{"formula": "NaV3(BO3)2(CO3)2", "sg": "P-1, #2", "xc": "r2SCAN", "enthalpy of formation [eV per atom]": -2.24}
{"formula": "KIBr2Cl2", "sg": "Fmmm", "xc": "r2SCAN+rVV10", "enthalpy of formation [eV per atom]": -0.88}
{"formula": "scandia (Sc2O3)", "sg": "R-3c, #167", "xc": "HSE06", "enthalpy of formation [eV per atom]": -3.70, "experiment": "Sc2O3 (cubic, Ia-3): formation enthalpy = -1909 kJ/mol"}
{"formula": "Ba2UTiO6", "sg": "Fm-3m, #225", "xc": "r2SCAN", "enthalpy of formation [eV per atom]": -3.41}
{"formula": "CIPSe (CuInP2Se6)", "sg": "P-31c, #163", "xc": "r2SCAN", "enthalpy of formation [eV per atom]": -0.29}
{"formula": "Cs2LiScCl6", "sg": "P-3m1, #164", "xc": "r2SCAN+rVV10", "enthalpy of formation [eV per atom]": -2.46}
{"formula": "Li6NbPS8", "sg": "F-43m", "xc": "r2SCAN", "enthalpy of formation [eV per atom]": -1.19}
{"formula": "Mg2Ir", "sg": "Pnma, #62", "xc": "r2SCAN", "enthalpy of formation [eV per atom]": -0.32}